r2SCAN meta-GGA gives Zr2AlN [R-3m] an optical absorption per unit volume of a small spherical particle in water between 400 and 700 nm of 14 μm²/μm³ and an optical absorption per unit volume of a small spherical particle in water between 700 and 1350 nm of 5.1 μm²/μm³. r2SCAN+rVV10 gives a hexagonal TaSi2(0001)/cubic CaO(100) junction a minimum atom–atom distance between film and substrate of 2.06 angstrom and an interfacial dipole of 2.93 eV. r2SCAN+rVV10 predicts that PdAsTe4 [P2/m, #10] has a V_zz(As) of 4.31 ×10²¹ V/m², an As quadrupolar asymmetry parameter η_Q of 0.40, an As NQCC (absolute value) of 32.4 MHz and a max. NQR freq. (As) of 16.6 MHz. SCAN+rVV10 predicts that PbAlBHfSe6 [R3, #146] has a heat of formation of -0.69 eV atom⁻¹. r2SCAN with HSE06 band edges predicts that crystalline W3Tl on amorphous Al2O3 with 4.5 O/nm² between them (remark: a learned potential made the glass; doubtful) has a Schottky barrier height for holes of 3.807 eV. r2SCAN+rVV10 gives the (010) face of CsDyZnSe3 [Cmcm, #63] (terminated by Cs over 2 Se) a mean in-plane tensile surface stress of -0.2 N/m. BLYP predicts that the (100) face of RuPdGeSi [Pmn21, #31] (9.4 Å film) has a calculated band gap E_g of 0.00 eV. r2SCAN+D3(BJ) predicts that monoclinic gallium telluride [C2/m, #12] (+3% uniaxial strain along [010]) has a frequency of the lowest Γ-point optical mode (negative values denote imaginary frequencies) of 40.51 cm⁻¹. MS-PBEl gives YPtAuAg [I-4m2, #119] a cell volume per atom of 18.5 Å^3/atom. r2SCAN+U+rVV10 gives K2PbCuCl6 [P21/c, #14] a net magnetic moment μ of 0.00 μB per atom. optB86b-vdW gives the (0001) surface of TaZn3 [P63/mmc] (15.5 Å film) a work function of 4.41 eV. r2SCAN+rVV10 predicts that Rb2CdGeTe4 [I-42m, #121] has a number of electrons in occupied 4p states per Rb atom of 6.0, a barycentre of the filled part of the Rb 4p band referenced to the valence band edge E_v of -10.93 eV, a number of electrons in occupied 4d states per Cd atom of 10, a barycentre of the filled part of the Cd 4d band referenced to the valence band edge E_v of -8.03 eV, a number of electrons in occupied 4s states per Ge atom of 1.4 and a barycentre of the filled part of the Ge 4s band referenced to the valence band edge E_v of -8.74 eV. MS-PBEl gives Mg4RhCu3 [P4/mmm, #123] a near-Fermi-level density of states (DOS, window half-width ≈ 0.4 eV) of 0.391 states/eV per atom. r2SCAN meta-GGA gives SrRu4P3 [P4/mmm, #123] an optical absorption per unit volume of a small spherical particle in water between 400 and 700 nm of 19 μm²/μm³ and an optical absorption per unit volume of a small spherical particle in water between 700 and 1350 nm of 7.4 μm²/μm³. vdW-DF gives AgCu [R-3m] a near-Fermi-level density of states (DOS, window half-width ≈ 0.4 eV) of 0.287 states/eV per atom. r2SCAN meta-GGA predicts that La4RhIrAu2 [P2/m, #10] has a L* value of 77, an a* (CIELAB colour) of 7, a yellowness (b*) of 10 and a metric chroma C*_ab of 13.